Simulation summary

Ir$_{5}$Mn in Cm by r2SCAN → number of 3d electrons per manganese atom in filled states 5.6, DOS-weighted average of E − E$_{F}$ over occupied Mn 3d states -3.01 eV, number of 5d electrons per iridium atom in filled states 7.9, DOS-weighted average of E − E$_{F}$ over occupied Ir 5d states -3.93 eV
GeSbTe$_{3}$ in R3m, -2.4% uniaxial strain along [1-100] by LDA (remark: without LO-TO splitting) → highest-frequency Γ mode without LO–TO splitting 188 cm^-1
AgCd$_{2}$GaS$_{4}$ in I$\bar{4}$2m, holes in the valence band by HSE06+SOC → S at carrier concentration 1e+18 cm⁻³ and T = 300 K 574 μV K⁻¹, S at carrier concentration 1e+19 cm⁻³ and T = 300 K 380 μV K⁻¹, S at carrier concentration 1e+20 cm⁻³ and T = 300 K 210 μV K⁻¹, S at carrier concentration 1e+21 cm⁻³ and T = 300 K 96 μV K⁻¹
CuFe$_{3}$Pd$_{4}$ in P4/mmm, (103) slab by r2SCAN → vacuum work function 4.60 eV
AlCa$_{2}$Ge$_{3}$Ni$_{4}$ in P$\bar{4}$m2 by r2SCAN → interband part of Im ε(ω) at a photon energy of 0.5 eV 93, interband part of Im ε(ω) at a photon energy of 0.75 eV 45, interband part of Im ε(ω) at a photon energy of 1 eV 27, interband part of Im ε(ω) at a photon energy of 1.25 eV 20, interband part of Im ε(ω) at a photon energy of 1.5 eV 14, interband part of Im ε(ω) at a photon energy of 2 eV 12
CsRbHOCl in P1, +0.75% biaxial strain in the (001) plane by r2SCAN → strain energy per atom 0.345 meV atom⁻¹, average in-plane stress (tensile positive) 0.267 GPa
Pd$_{4}$Ru$_{2}$Sc$_{3}$Zr$_{3}$ in I4/mmm by PBEsol → density of states N(E) averaged over approximately E$_{F}$ ± 0.4 eV 0.682 states/eV per atom, Hill shear modulus 51.57 GPa, modulus of elasticity (Hill average) 138.9 GPa, single-crystal elastic constant C11 216.9 GPa, single-crystal elastic constant C12 113.4 GPa, single-crystal elastic constant C13 124.8 GPa
InMo$_{4}$Se$_{8}$ in F$\bar{4}$3m by r2SCAN → distance to the convex hull 36 meV atom⁻¹, E$_{coh}$ per atom 4.15 eV per atom, density 6.69 g/cm³
AlGe$_{3}$La$_{9}$S$_{21}$ in R3 by r2SCAN → calculated bandgap energy 2.36 eV
AlGaO$_{3}$ in R32, interstitial aluminum, in the growth that favours it most by r2SCAN with HSE06 band edges → formation energy ΔE$_{f}$ with the Fermi level at the center of the bandgap 2.49 eV
Ag$_{2}$GaInO$_{4}$ in P$\bar{3}$m1, indium-on-silver antisite defect, in equilibrium with the phases into which the crystal would decompose by r2SCAN with HSE06 band edges (remark: further charges may be stable) → defect formation energy ΔH$_{D}$,q (q = +2, E$_{F}$ = E$_{V}$) 1.07 eV, defect formation energy ΔH$_{D}$,q (q = +1, E$_{F}$ = E$_{V}$) 1.97 eV, defect formation energy ΔH$_{D}$,q (q = 0, E$_{F}$ = E$_{V}$) 3.23 eV
GdCu3Fe4O12 in Im-3 by r2SCAN+U → distance to the convex hull 35 meV atom⁻¹, density 6.30 g/cm³
B$_{2}$CaHfO$_{6}$ in R$\bar{3}$ by r2SCAN → mean force-constant self-term for Ca 114 N/m, mean force-constant self-term for Hf 382 N/m, mean force-constant self-term for B 618 N/m, mean force-constant self-term for O 330 N/m
Al$_{3}$Fe$_{2}$Si$_{3}$ in P2$_{1}$/c by r2SCAN → magnetic moment 0.00 Bohr magnetons per atom
anti-K2NiF4-type Ca$_{4}$OSb$_{2}$, oxygen-site nitrogen, in the growth that favours it most by r2SCAN+rVV10 with HSE06 band edges → defect formation energy ΔH$_{D}$,q (q = 0, E$_{F}$ = E$_{V}$) 0.51 eV, defect formation energy ΔH$_{D}$,q (q = -1, E$_{F}$ = E$_{V}$) 0.53 eV
tetragonal OSn, complex of tin-site indium and tin-site indium by HSE06 → acceptor ionization energy (0/-) 0.33 eV, (0/-) charge transition level below the CBM 0.28 eV, (-/2-) charge transition level above the VBM 0.47 eV, (-/2-) charge transition level below the CBM 0.15 eV
PSSe$_{3}$Y in P$\bar{1}$, n-type carriers by HSE06+SOC → S at carrier concentration 1e+18 cm⁻³ and T = 900 K -681 μV K⁻¹, S at carrier concentration 1e+19 cm⁻³ and T = 900 K -483 μV K⁻¹, S at carrier concentration 1e+20 cm⁻³ and T = 900 K -288 μV K⁻¹, S at carrier concentration 1e+21 cm⁻³ and T = 900 K -115 μV K⁻¹
Mn$_{2}$NbV in Pmma by r2SCAN → ⟨ε$_{2}$^inter⟩ (800–2500 nm) 31
AlCaIr$_{2}$Si in P4/nmm by r2SCAN → Fermi-level density of states g(E$_{F}$) in the presence of SOC 0.31 per eV per atom, E$_{coh}$ with spin-orbit coupling 5.58 eV per atom
Al$_{2}$Hg$_{2}$Y in I4/mmm by HSE06 → ΔH$_{f}$ -0.36 eV per atom
Ag$_{2}$PdZn$_{4}$ in P2/m by r2SCAN → ρλ along the worst axis 11.2 ×10⁻¹⁶ Ω m²
Au$_{6}$Ge$_{2}$Sr in P4/mmm by r2SCAN → CIELAB lightness L* 82, a* value -3, color parameter b* 1, C* value in CIELAB color space 3
AgAlLaZn$_{2}$ in Imm2 by MACE-MPA-0 (machine-learned potential) → softest optical mode frequency at q = 0 (negative if unstable) 66.55 cm^-1
AlAuCuInTe$_{4}$ in I$\bar{4}$, +1.6% biaxial strain in the (110) plane, other dimensions held by HSE06 → calculated bandgap energy 0.65 eV
AlMoO$_{6}$V in P4$_{2}$nm by r2SCAN+U and HSE06 → max. longitudinal piezo coefficient e 0.79 C/m², piezoelectric coefficient d$_{33}$ maximized over crystal orientation 2.0 pC/N, largest shear piezoelectric modulus d 1.5 pC/N, absolute value of the hydrostatic piezoelectric modulus d$_{h}$ 1.8 pC/N, maximum longitudinal piezoelectric voltage coefficient 5.3 mV m/N, largest squared electromechanical coupling coefficient for thickness vibration 0.4 %
Ru3Si in P4/mmm, (110) surface by r2SCAN → specific surface energy 2.49 J/m2
BaNi$_{3}$ in R$\bar{3}$m by WC → density of states N(E) averaged over approximately E$_{F}$ ± 0.2 eV 0.953 states/eV per atom, mean magnitude of the group velocity on the Fermi surface 2.714 10⁵ m/s
Cs$_{2}$O$_{12}$Pa$_{3}$Re in R$\bar{3}$m by r2SCAN → number of 5d electrons per rhenium atom in filled states 3.7, occupied Re 5d band center relative to the valence band maximum -5.02 eV, number of 2p electrons per oxygen atom in filled states 4.7, occupied O 2p band center relative to the valence band maximum -2.02 eV
AgCaF$_{6}$ in P$\bar{1}$ by r2SCAN → elastic tensor component C$_{24}$ -0.8 GPa, elastic tensor component C$_{25}$ 0.2 GPa, elastic tensor component C$_{26}$ -3.3 GPa, elastic tensor component C$_{34}$ 20.4 GPa, elastic tensor component C$_{35}$ 3.1 GPa, elastic tensor component C$_{36}$ 0.4 GPa
GeMg$_{2}$Sb$_{4}$Si in I$\bar{4}$ by evGW@r2SCAN → calculated bandgap energy 1.31 eV
KNaAg2C4N4 in P2/m by HSE06 → softest optical mode frequency at q = 0 (negative if unstable) 24.57 cm^-1
CaMgZn in Cmcm by r2SCAN → reflectance (λ = 450 nm) 71 %, reflectance (λ = 550 nm) 77 %, reflectance (λ = 633 nm) 75 %, reflectance (λ = 650 nm) 75 %